1. Cu6Zn in R-3, rhombohedral: r²SCAN+D3(BJ) unit cell volume (hexagonal axes, 21 atoms) 239.9 Å³
2. SnTiSSe3 in P3m1, trigonal: PBE+D3(BJ) unit cell volume (Z = 1) 136.2 Å³